Simulation summary

When AgCuPdF6 (P42nm) is calculated with DFT-r2SCAN, the ρ_calc is 5.47 g/cc. When an O antisite on the F site (OF) in Sc(TeO3)F (Pnna) is calculated with r²SCAN with HSE06 band edges (remark: further charges may be stable), the no. of unpaired e⁻ (charge 0) is 1 and the no. of unpaired e⁻ (charge -1) is 0.00. When Ga(SO4)F (P-1) is calculated with DFT-r2SCAN, the largest phonon frequency in the Brillouin zone is 1269 cm^-1, the highest long-wavelength LO phonon frequency ω_LO is 1269 cm^-1, the first moment of the normalized phonon density of states is 491 cm^-1, the Debye temperature θ_D from the average phonon frequency is 941 K, the largest frequency gap in the phonon band structure is 374 cm^-1 and the phonon zero-point energy E_ZP is 91.3 meV per atom. When Pm-3m BaZrO3(110) on Fd-3m La2Zr2O7(110) is calculated with r²SCAN+rVV10, the interface separation energy is 1.33 J/m2, the shortest distance across the interface is 1.96 angstrom and the interface dipole barrier is 0.444 eV. We ran DFT-HSE06 on MgAl2Se2S2 (P2) and found that its calculated electronic band gap is 3.5 eV. We ran DFT-r2SCAN on TiRuSb2O8 (Amm2) and found that its E_f is -1.6 eV/atom. When Nb3S4 (P63/m) is calculated with DFT-r2SCAN, the net spin moment is 0.0 μB per atom. When Sc2Fe5SnB2 (P4/mbm) is calculated with DFT-r2SCAN, the net spin moment is 0.0 μB per atom.